Computed values

monoclinic ZnAs<sub>2</sub>, Si dopant on an As site (Si<sub>As</sub>), site 4e at 0.39 0.58 0.72 by hybrid DFT (HSE06) → transition level above valence band (0/-1) 0.03 eV, transition level below conduction band (0/-1) 0.88 eV
La<sub>3</sub>Cu<sub>3</sub>Bi<sub>4</sub> [No. 220], C dopant on a Bi site (C<sub>Bi</sub>) by hybrid DFT (HSE06) → transition level above valence band (0/-1) 0.01 eV, transition level below conduction band (0/-1) 0.52 eV